First-principles data

| compound | space group | theory | result |
|---|---|---|---|
| LaAgAu intermetallic | Pmma | r2SCAN meta-GGA | states at the Fermi level per eV per atom of its element (La 5d) 1.32; states at the Fermi level per eV per atom of its element (La 4f) 0.16; states at the Fermi level per eV per atom of its element (Ag 4d) 0.038; states at the Fermi level per eV per atom of its element (Au 5d) 0.061 |
| molybdenum iron arsenide MoFeAs₂ | Pmc2₁ | r2SCAN meta-GGA | states at the Fermi level per eV per atom of its element (Mo 4d) 0.94; states at the Fermi level per eV per atom of its element (Fe 3d) 0.76; states at the Fermi level per eV per atom of its element (As 4s) 0.022; states at the Fermi level per eV per atom of its element (As 4p) 0.12 |
| Ba3In8Sn3 | Immm | r2SCAN meta-GGA | states at the Fermi level per eV per atom of its element (Ba 5d) 0.33; states at the Fermi level per eV per atom of its element (In 5s) 0.056; states at the Fermi level per eV per atom of its element (In 5p) 0.27; states at the Fermi level per eV per atom of its element (Sn 5s) 0.076; states at the Fermi level per eV per atom of its element (Sn 5p) 0.35 |
| CaYSc₂ intermetallic | P4mm | r2SCAN meta-GGA | states at the Fermi level per eV per atom of its element (Ca 3d) 0.31; states at the Fermi level per eV per atom of its element (Y 4d) 0.36; states at the Fermi level per eV per atom of its element (Sc 3d) 0.35 |